First-principles data

When Ga3InAs2N2 in Pm, #6 is calculated with DFT (PBEsol), the unit cell volume is 139.0 Å³, the number of atoms in the cell is 8 and the volume per atom is 17.37 Å³.
We ran DFT (r2SCAN) on InAgRb2F6 in C2/c, #15 and found that its cell volume (40 atoms) is 756.0 Å³.
We ran DFT (r2SCAN) on Hf2CuB2 in Cmmm and found that its cell volume is 126.6 Å³ and its number of atoms in the cell is 10.
We ran DFT (r2SCAN) on strontium digallide (SrGa2) in I41/amd, #141 and found that its unit cell volume is 301.6 Å³ and its number of formula units Z is 4.
When Fe2Ge3As3 in C2, #5 is calculated with DFT (r2SCAN), the unit cell volume (Z = 2) is 335.8 Å³.
We ran DFT (PBEsol) on Sr4As2O in I4/mmm, #139 and found that its cell volume V (14 atoms) is 376.0 Å³.
When Ru2Ba6ON6 in R-3, #148 is calculated with DFT (r2SCAN), the cell volume (hexagonal axes, Z = 3) is 969.3 Å³ and the volume per atom is 21.54 Å³.
We ran DFT (r2SCAN) on Ti5B8C in R-3m, #166 and found that its unit cell volume (hexagonal axes, Z = 3) is 367.5 Å³.
When Cu4YBa in Pmma, #51 is calculated with DFT (r2SCAN), the unit cell volume (Z = 2) is 256.3 Å³ and the volume per atom is 21.36 Å³.
We ran DFT (PBEsol) on Ni6SiS2 in I4mm, #107 and found that its cell volume V (Z = 2) is 211.9 Å³ and its volume per atom is 11.77 Å³.
We ran DFT (LDA) on In3AlPd2 in Pn-3m, #224 and found that its unit cell volume is 236.9 Å³ and its number of formula units Z is 2.
We ran r2SCAN+U on barium iron tantalate (Ba2FeTaO6) in P4/mmm, #123 and found that its volume of the conventional unit cell is 134.6 Å³ and its number of atoms in the cell is 10.